DFT results

When melt-quenched amorphous Se41S27Ge25Sn7 is calculated with r2SCAN with HSE06's shift (remark: a learned potential made the glass; this method failed a lab check: Tauc gap, between like materials), the computed Tauc gap is 1.615 eV.
When amorphous Ge36As30Te34 is calculated with r2SCAN with HSE06's shift (remark: a learned potential made the glass; this method failed a lab check: Tauc gap, between like materials), the computed Tauc gap is 0.454 eV.